Calculated properties

HfTi2Ni2Pd2As4 (Pm, #6) / DFT-r2SCAN / ω_p 1.00 eV / rms electron group velocity at E_F 1.98 ×10⁵ m/s / interconnect figure of merit ρλ 104 ×10⁻¹⁶ Ω m² / ħω_p,min 0.80 eV / maximum plasma frequency 1.18 eV / ρλ product along the best axis 79.3 ×10⁻¹⁶ Ω m²